DFT results

r²SCAN gives Pd3CuSb in P21/m an average net Bader charge per Pd atom of -0.25 e, an average net Bader charge per Cu atom of 0.18 e and an average net Bader charge per Sb atom of 0.57 e. r²SCAN gives IrCu in R-3m a ρ_0λ within the basal plane of 5.096 10⁻¹⁶ Ω m² and a ρλ along the c-axis of 6.020 10⁻¹⁶ Ω m². r²SCAN gives Ca6PdAu5 in Cmmm a real relative permittivity (n² − k²) at 633 nm of -5.5 and an imaginary permittivity ε″ at 633 nm of 7.7. r²SCAN gives the (001) Ta4N5 surface in I4/m a surface energy σ of 1.5 J/m2.